First-principles data

tetragonal ordered Zr0.5Ti0.5Cu [P4/mmm] by MACE-MPA-0 (machine-learned potential) → unit cell volume (4 atoms) 64.44 Å³, volume per atom 16.11 Å³
tetragonal Ni3PdV2 [P4/mmm] by PET-OMat-S (machine-learned potential) → unit cell volume 73.81 Å³, number of formula units Z 1
cubic AgMgPtZr [F-43m] by r2SCAN → cell volume 287.7 Å³, number of formula units Z 4
chalcopyrite AgGaS2 [I-42d] by PBE → unit cell volume 357.6 Å³, number of atoms in the cell 16, volume per atom 22.35 Å³
tetragonal Ca2O6RuTi [I4/m] by PBEsol → unit cell volume 222.7 Å³, number of atoms in the cell 20
Ca3GdRh20Sb6 [R3m] by PBE+U → unit cell volume (hexagonal axes, 90 atoms) 1588 Å³
rhombohedral BiCa2Rh3 [R-3m] by r2SCAN → cell volume V (hexagonal axes) 356.2 Å³, number of formula units Z 3
bixbyite-type O3Ti2 by r2SCANh → unit-cell volume (80 atoms) 869.6 Å³
rhombohedral Cu2GaY4Zn [R-3m] by HSE06 → volume of the unit cell (hexagonal axes, Z = 3) 536.3 Å³, volume per atom 22.35 Å³
orthorhombic BaEr2Te4 [Pnma] by r2SCAN+rVV10 → volume of the conventional unit cell (Z = 4) 967.1 Å³, volume per atom 34.54 Å³
cubic Ge7Si [P-43m] by PBEsol → cell volume V 180.6 Å³, number of formula units Z 1
LaAuAl3 [I4mm] by revPBE → unit-cell volume (Z = 2) 214.6 Å³